tetragonal BiSr$_{4}$NTe (space group I4mm), n-type carriers
functional: HSE06 with spin–orbit coupling
thermopower S with 1e+18 carriers/cm³ at 900 K: -505 μV K⁻¹
thermopower S with 1e+19 carriers/cm³ at 900 K: -320 μV K⁻¹
thermopower S with 1e+20 carriers/cm³ at 900 K: -149 μV K⁻¹

orthorhombic Mg$_{2}$AsN$_{3}$ (space group Cmc2$_{1}$), V$_{\mathrm{As}}$ center
functional: r2SCAN with HSE06 band edges
remark: further charges may be stable
(3+/+) charge transition level above the VBM: 0.75 eV
(3+/+) charge transition level below the CBM: 3.36 eV
(+/-) charge transition level above the VBM: 2.20 eV
(+/-) charge transition level below the CBM: 1.90 eV
(-/2-) charge transition level above the VBM: 3.68 eV
(-/2-) charge transition level below the CBM: 0.42 eV

half-Heusler SnPdHf (space group F$\bar{4}$3m)
functional: r2SCAN
bulk-to-shear modulus ratio: 2.09
longitudinal sound velocity: 4.57 km s⁻¹
S-wave velocity V$_{S}$: 2.47 km s⁻¹
v$_{m}$: 2.76 km s⁻¹
θ$_{Debye}$: 297 K
amorphous limit of the lattice thermal conductivity: 0.69 W/m-K

tetragonal manganese palladium germanide Mn$_{2}$PdGe (space group P4/mmm)
functional: PET-OMat-S (machine-learned potential)
lowest zone-center optical phonon frequency (negative if imaginary): 140.4 cm-1

K2ZnO2 (space group Ibam)
functional: HSE06
mean atomic volume: 17 Å3/atom

cubic PtSiS (space group P2$_{1}$3)
functional: r2SCAN+D4
mass per unit volume: 8.73 g/cm^3
E$_{hull}$ (compound itself excluded from the hull): 36 meV atom⁻¹

VZn2In (space group P4/mmm)
functional: r2SCAN
mean Bader basin volume V$_{Bader}$ of V: 12.8 Å3
mean Bader basin volume V$_{Bader}$ of Zn: 15.7 Å3
mean Bader basin volume V$_{Bader}$ of In: 19.8 Å3

tetragonal Sc-Ta-Pd compound Sc$_{2}$TaPd$_{9}$ (space group P4/mmm)
functional: r2SCAN
CIELAB lightness: 83
redness (a*): 1
b* value: 1
C* (CIELAB color): 1

trigonal Sr-Ni-Pd compound Sr$_{9}$Ni$_{2}$Pd$_{19}$ (space group P$\bar{3}$m1)
functional: r2SCAN
remark: the magnetic order is undecided
magnetic moment: 0.1 μB/atom

trigonal rhodium zinc antimonide Rh$_{3}$Zn$_{2}$Sb (space group P$\bar{3}$m1)
functional: r2SCAN
incompressibility: 187 GPa

monoclinic lithium strontium aluminum fluoride LiSrAlF$_{6}$ (space group P2$_{1}$/c)
functional: r2SCAN
V$_{zz}$ at the Li nucleus: 0.098 ×10²¹ V/m²
electric field gradient asymmetry η at the lithium nucleus: 0.97
Li quadrupolar coupling magnitude: 0.094 MHz
maximum lithium nuclear quadrupole resonance (NQR) frequency: 0.054 MHz
V$_{zz}$ at the Sr nucleus: -5.91 ×10²¹ V/m²
electric field gradient asymmetry η at the strontium nucleus: 0.97

chalcopyrite BeSiAs$_{2}$, temperature: 300, mass of: As, mass: 31.0
functional: Boltzmann equation in r2SCAN, with As's mass set to 31
average lattice thermal conductivity at 300 K (BTE, r2SCAN) with the atomic mass of one element changed: 104.36 W/m-K
largest principal value of the r2SCAN BTE lattice thermal conductivity tensor at 300 K with the mass of one element artificially altered: 104.99 W/m-K
smallest principal component of the lattice thermal conductivity tensor at 300 K from the Boltzmann transport equation with r²SCAN and a modified mass for one element: 103.12 W/m-K
κ$_{lat}$ anisotropy ratio (max/min) at 300 K from the r2SCAN phonon BTE with mass substitution on a single element: 1.02
r2SCAN BTE isotope-pure κ$_{ph}$ at T = 300 K, averaged over directions, with one element assigned a different mass: 106.06 W/m-K
average frequency-normalised phonon broadening at 300 K from Boltzmann transport in r2SCAN with a modified mass for one element: 0.26 %

triclinic Al$_{8}$In$_{7}$Cu$_{16}$YSe$_{16}$S$_{16}$ (space group P1)
functional: r2SCANh
mass per unit volume: 4.72 g/cm^3
E$_{hull}$ (compound itself excluded from the hull): 52 meV atom⁻¹

hexagonal Mn$_{5}$Si$_{3}$, j: 0.5, double counting: fixed, bands: r2scan, kelvin: 600
functional: r2SCAN+DMFT at 600 K with J = 0.5 eV and a fixed double counting
magnetic-ion contribution to the states at the poorer edge of the DMFT gap (0 if there is no gap or a wide band sets it): 0.00 %

trigonal ZnCdSSe (space group P3m1), ε$_{biax}$ = -0.8% in the (0001) plane
functional: LDA
mean atomic volume: 22 Å3/atom

orthorhombic molybdenum iron germanide MoFe$_{2}$Ge$_{3}$ (space group Pmc2$_{1}$)
functional: r2SCAN
DOS at E$_{F}$: 0.37 per eV per atom